First-principles data

With PBE, we obtain for Ti₃Cr₃Al₂C₄ [P3m1] (remark: another spin order may be lower) a total spin moment of 3.27 μB/formula unit.